Computed values

| formula | functional | remark | high-frequency dielectric constant ε<sub>∞</sub> | relative permittivity ε<sub>r</sub> (static) |
|---|---|---|---|---|
| amorphous Ca<sub>10.3</sub>O<sub>62.1</sub>Al<sub>6.9</sub>Si<sub>20.7</sub> | r2SCAN+rVV10 | a learned potential made the glass | 2.55 | 7.31 |
| amorphous Si72La28 oxynitride with 69% N | r2SCAN+rVV10 | a learned potential made the glass | 4.22 | 13.9 |
| amorphous Si<sub>0.091</sub>B<sub>0.909</sub>:H (34 at.% H, ρ = 1.976 g/cm³) | r2SCAN+rVV10 | a learned potential made the glass | 7.97 | 10.9 |
| amorphous zinc silicon tin tungsten oxide (Zn<sub>0.47</sub>Si<sub>0.21</sub>Sn<sub>0.17</sub>W<sub>0.15</sub>O<sub>1.68</sub>) | r2SCAN+rVV10 | a learned potential made the glass | 3.56 | 11.0 |